Computed values

DFT-r2SCAN predicts that PtO in #131 has a total magnetic moment per formula unit of 0.00 μB.
vdW-DF-cx predicts that Ca5Si7 in #189 has a total magnetic moment of 0.00 μB/formula unit.